Calculated properties

rhombohedral Co2PdNi2 (space group R-3m, No. 166) was studied in EAM (force field), where its unit cell volume (hexagonal axes) equals 179.3 Å³ and its number of formula units Z equals 3.
Within DFT-PBE, hexagonal LaH2F (space group P6/mmm, No. 191) is found to have a unit cell volume of 70.65 Å³ and a number of formula units Z of 1.
Within r²SCAN+D3(BJ), monoclinic C5H11NO2 (space group P21/c, No. 14) is found to have a unit cell volume (Z = 4) of 624.9 Å³.
Within DFT-r2SCAN, rhombohedral Mn4Sc3HfTi8O24 (space group R3, No. 146) is found to have a unit cell volume (hexagonal axes) of 1310 Å³ and a number of formula units Z of 3.